Computed values

HoNi2Sb2 (P4/nmm)
functional: DFT (PBE)
unit-cell volume (10 atoms): 193.8 Å³

LaMgCuSb2 (P3m1)
functional: r2SCAN meta-GGA
conventional cell volume: 135.1 Å³
number of atoms in the cell: 5

Cu2IrBr6 (R-3)
functional: rVV10
unit cell volume (hexagonal axes, 27 atoms): 661.5 Å³
volume per atom: 24.50 Å³

BaLa2Ru6Sb6 (Fmmm)
functional: PET-OMAD-S (machine-learned potential)
unit cell volume (Z = 4): 1318 Å³

Y2ScAl2 (P4/mbm)
functional: r2SCAN meta-GGA
volume of the conventional unit cell: 252.7 Å³
number of atoms in the cell: 10

α-quartz GeO2 (P3221)
functional: rigid-ion Morse (force field)
conventional cell volume: 149.6 Å³
number of formula units Z: 3
volume per atom: 16.62 Å³

Mg2Ga2Se5 (P-3m1)
functional: r2SCAN+D4
unit cell volume (9 atoms): 208.4 Å³

TiW (Pm-3m)
functional: r2SCAN meta-GGA
conventional cell volume: 31.70 Å³
number of atoms in the cell: 2

Cd4Hg2S5Se (P3m1)
functional: DFT (PBEsol)
cell volume V (12 atoms): 307.6 Å³

CaAgIn5 (P4/mmm)
functional: DFT-LDA
unit cell volume (7 atoms): 163.3 Å³
volume per atom: 23.33 Å³

WNi2Si2 (I4/mmm)
functional: SevenNet-0 (machine-learned potential)
unit cell volume (Z = 2): 124.4 Å³

Zr2Ge (P4/nmm)
functional: r2SCAN+rVV10
unit-cell volume: 119.9 Å³
number of formula units Z: 2

L12 PtCu3
functional: DFT (PBE)
volume of the conventional unit cell: 51.82 Å³
number of formula units Z: 1

Nb2CCl2 (R-3m)
functional: optB86b-vdW
unit cell volume (hexagonal axes): 250.7 Å³
number of atoms in the cell: 15

LiScF4 (R-3m)
functional: DFT (PBEsol)
unit cell volume (hexagonal axes, 18 atoms): 197.8 Å³
volume per atom: 10.99 Å³

ZrAuF6 (P-1)
functional: rVV10
conventional cell volume (Z = 1): 124.0 Å³
volume per atom: 15.50 Å³

B2 NiAl (Pm-3m)
functional: SevenNet-0 (machine-learned potential)
unit-cell volume: 24.04 Å³
number of atoms in the cell: 2

rhombohedral CrBr3
functional: PBE+D3
remark: D3 may have made this false
unit cell volume (hexagonal axes): 626.6 Å³
number of atoms in the cell: 24

Mo2CrNbN4 (P-3m1)
functional: r2SCAN+rVV10
cell volume (Z = 1): 77.47 Å³
volume per atom: 9.684 Å³

lorándite TlAsS2
functional: r2SCAN0
conventional cell volume (32 atoms): 871.7 Å³

KPt2B (P4/mmm)
functional: r2SCAN+rVV10
volume of the conventional unit cell (Z = 1): 86.64 Å³

hexagonal close-packed Ti
functional: DFT (PBE)
unit cell volume: 34.77 Å³
number of atoms in the cell: 2

Cu2In2Te3S (C2)
functional: r2SCAN meta-GGA
unit cell volume: 444.7 Å³
number of formula units Z: 2

SnSi2Ge3 (P3m1)
functional: MACE-MPA-0 (machine-learned potential)
cell volume (Z = 1): 145.1 Å³
volume per atom: 24.18 Å³

columbite-type NiNb2O6
functional: revPBE
unit cell volume: 419.4 Å³
number of formula units Z: 4

Sc3SbS (C2/c)
functional: r2SCAN+rVV10
cell volume V: 864.8 Å³
number of atoms in the cell: 40

Nb5As6 (P-6m2)
functional: r2SCAN meta-GGA
cell volume V: 200.9 Å³
number of atoms in the cell: 11

Nb3Ru3Ir2 (Pmmm)
functional: r2SCAN meta-GGA
unit cell volume: 122.4 Å³
number of formula units Z: 1

Au5Ni (P4/mmm)
functional: MACE-MPA-0 (machine-learned potential)
unit cell volume (6 atoms): 101.2 Å³

NbW4 (I4/mmm)
functional: MS-B86bl
unit cell volume (Z = 2): 161.3 Å³
volume per atom: 16.13 Å³

NdHoNi2O6 (P4/mmm)
functional: PBE+U
volume of the unit cell: 108.5 Å³
number of formula units Z: 1
volume per atom: 10.85 Å³

YScGa2N4 (P4mm)
functional: HSE06 hybrid DFT
cell volume: 91.56 Å³
number of atoms in the cell: 8